First-principles data

RbNa3Li12Si4O16 in I4/m
functional: DFT-r2SCAN
rms displacement along one axis at 298 K (Rb): 0.106 Å
rms displacement along one axis at 298 K (Na): 0.122 Å
rms displacement along one axis at 298 K (Li): 0.107 Å
rms displacement along one axis at 298 K (Si): 0.070 Å
rms displacement along one axis at 298 K (O): 0.090 Å

Pd2Te3 in #167
functional: r2SCAN+rVV10
states at Fermi level with spin-orbit coupling: 0.50 per eV per atom

Pb3Sn2SeTe4 in #166, -0.8% (11-20) biaxial strain
functional: DFT-HSE06
calculated smallest direct gap: 0.632 eV
energy relative to the unstrained cell: 1.196 meV/atom
mean in-plane stress, positive in tension: -0.747 GPa

La8MgNi6 in R-3, no spin
functional: DFT-r2SCAN
volume: 25.1 Å³ per atom

Am2O2At in #12
functional: DFT-HSE06
calculated least direct gap: 0.46 eV

NiPdPtCu in #119
functional: r2SCAN + SOC
orbital moments (spins along a, Pt): 0.102 μB

TaRuNiZn in #216
functional: DFT-r2SCAN
volume: 13.8 Å³ per atom

Nb3S4(10-10) [P63/m]/ScNi2(110) [Fd-3m] junction
functional: r2SCAN+rVV10
work of separation: 2.48 J/m²
shortest distance across: 2.06 Å
contact potential: 0.76 eV

Fe3PdAs4 in #6
functional: DFT-r2SCAN
nearest neighbours (Fe–As): 2.33 Å
nearest neighbours (Pd–As): 2.47 Å

Li2GeO3 in Cmc21
functional: r2SCAN+rVV10
cohesive energy: 4.80 eV per atom

Y7Pt5In6Ge3 in #174
functional: DFT-r2SCAN
mean Bader basin volume (Y): 16.0 Å³
mean Bader basin volume (Pt): 26.9 Å³
mean Bader basin volume (In): 24.8 Å³
mean Bader basin volume (Ge): 22.9 Å³

Rb2Ag2SnCl6 in #12
functional: r2SCAN+rVV10
distance to the next valence band: 0.85 eV